Computed values

With HSE06, we obtain for GaLaTeSe (Pmc2_1, orthorhombic) an E_form of -1.43 eV per atom. With r²SCAN, we obtain for SrPtZn2 (Cmcm) a bare intraband plasma frequency ħω_p of 4.51 eV, a lowest unscreened intraband plasma energy over electric-field directions of 3.01 eV, a first (lowest) plasmon energy of 10.50 eV, a −ε′/ε″ (633 nm) of 0.73, a solar absorptivity of the opaque material of 36 % and a light transmittance τ_v of a 10 nm layer of 35 %. Calculations on the (100) surface of Ti2Ru3Ni2Al3 (C2/m) (11.9 Å film) with r²SCAN yield a surface formation energy of 2.44 J/m2. Calculations on FeNi2Se3 (P2_1/m, monoclinic) with r2SCAN+rVV10 yield a principal EFG component V_zz at the Fe site of -4.15 ×10²¹ V/m² and an EFG asymmetry (Fe) of 0.09. With r²SCAN, we obtain for Nb4CoAs (P4/mcc) an elastic stiffness C11 of 333 GPa, an elastic stiffness C12 of 122 GPa, an elastic stiffness C13 of 132 GPa, an elastic stiffness C33 of 338 GPa, an elastic stiffness C44 of 102 GPa and an elastic stiffness C66 of 106 GPa. With r²SCAN, we obtain for Mg2Rb2HF5 (P4/mmm, tetragonal) an E(VB) − E(VB−1) of 2.67 eV. With Meep, on r2SCAN, we obtain for Zr3YN4 (Pm-3m, cubic) a WGP ER (λ = 365 nm) of 4.8 dB and a wire-grid transmittance T at λ = 365 nm of 75 %. With r2SCAN+rVV10 shifted to the HSE06 gap, we obtain for OsBr6Cl2 (P2_1/c, monoclinic) a calculated energy difference ΔE (absorption onset minus band gap) of 0.17 eV, a photon energy hν at the 10 per micron onset of direct absorption of 1.49 eV, an α at 589 nm (direct transitions only) of 7.1 per μm and a theoretical maximum power conversion efficiency of a 0.5 μm thick solar cell from direct absorption of 28.7 %. Calculations on CoNiSb (P4/nmm) with r²SCAN yield a net spin moment of 0.00 μ_B/atom. Calculations on Sn4Au4Sr3 (Immm, orthorhombic) with r²SCAN yield an optical reflectivity R at 450 nm of 43 %, an optical reflectivity R at 550 nm of 48 %, an optical reflectivity R at 633 nm of 59 % and an optical reflectivity R at 650 nm of 60 %. With r²SCAN, we obtain for FeLiCs2H6 (P-3m1, trigonal) a H quadrupolar coupling magnitude of 0.058 MHz and a frequency of the uppermost H NQR line of 0.047 MHz. With MS0, we obtain for Sc3As2S (Immm) (-2% biaxial strain in the (100) plane) an atomic volume of 19.2 Å3/atom.